DFT results

## HfTi3C4 (P-43m)
DFT (PBE) results
volume of the unit cell: 111.3 Å³
number of atoms in the cell: 8

## IrSm2MgO6 (P21/c)
DFT (PBEsol) results
remark: doubtful
cell volume (20 atoms): 233.3 Å³

## BaCa5Si2O2 (Imm2)
PET-OMAD-S (machine-learned potential) results
cell volume: 439.2 Å³
number of formula units Z: 2
volume per atom: 21.96 Å³

## Al3B3N4As2 (P3m1)
r2SCAN+D3(BJ) results
volume of the conventional unit cell (12 atoms): 155.5 Å³

## VNbO4 (Pmc21)
DFT (PBEsol) results
volume of the conventional unit cell: 141.9 Å³
number of atoms in the cell: 12

## AlO (Imm2)
hybrid DFT (HSE06) results
cell volume V (8 atoms): 116.5 Å³

## Cd2Os2LaC (P4/mmm)
r2SCAN+SOC results
unit cell volume: 108.2 Å³
number of formula units Z: 1
volume per atom: 18.04 Å³

## Ga2ZnMgSr (I-4m2)
DFT (r2SCAN) results
unit cell volume (10 atoms): 219.0 Å³